Calculated properties

Task: estimate the PBEsol result for Ti2Cu2SiP [P4mm].
Answer: formation energy -0.72 eV/atom

Q: What does r2SCAN+rVV10 give for Ca3As2 (calcium arsenide) [P-4m2]?
A: The formation energy is -1.30 eV/atom.

Q: What does r2SCAN give for ThMnSi [P4/nmm]?
A: The formation energy is -0.56 eV/atom.

Q: What does PBE give for MnOBr [R-3]?
A: The formation energy is -1.16 eV/atom.